Simulation summary

DFT (r2SCAN) predicts that SnHfBa₄O₈ [Cmmm] has an average bond length from Hf to its 6 closest atoms of 2.077 Å.